Calculated properties

compound & space group & method & remark & result \\
\hline
ordered HgSe0.2S0.8 & No. 156 & r²SCAN + SOC & The undoped crystal's own electrons and holes change the coefficient by 10 μV/K or more up to 10¹⁹ per cm³ at 300 K, up to 10²⁰ at 600 K and up to 10²⁰ at 900 K, and the second set's often at heavier doping and lower temperature too. Those values, of which some even have their sign reversed, hang on the gap, and on giving electrons and holes the same relaxation time. r2SCAN can close a real gap & thermopower of the undoped material at 300 K assuming DOS-proportional scattering -139 μV/K; thermopower of the undoped material at 600 K assuming DOS-proportional scattering -113 μV/K; thermopower of the undoped material at 900 K assuming DOS-proportional scattering -94 μV/K \\
U(C2O4)2·2H2O & No. 15 & r²SCAN+rVV10 & - & energy cost of exfoliation per unit area (ΔE_exf) 28.18 meV Å⁻² \\
Fe7Mn & No. 229 & PBEsol & - & plasma frequency of the majority-spin carriers 3.7 eV; majority-spin electron–phonon coupling constant λ 0.52; majority-spin transport electron-phonon coupling constant 0.58; plasma frequency of the minority-spin carriers 4.1 eV; minority-spin density of states at the Fermi level 0.28 per eV per atom; minority-spin electron-phonon coupling constant λ 0.30 \\
In2Ir3Ta & No. 123 & r2SCAN & - & Ta 5d PDOS per atom integrated over occupied states 3.8; centre of gravity of the occupied Ta 5d states with respect to the Fermi energy -3.48 eV; Ir 5d PDOS per atom integrated over occupied states 8.1; centre of gravity of the occupied Ir 5d states with respect to the Fermi energy -3.00 eV; In 5s PDOS per atom integrated over occupied states 1.0; centre of gravity of the occupied In 5s states with respect to the Fermi energy -7.20 eV \\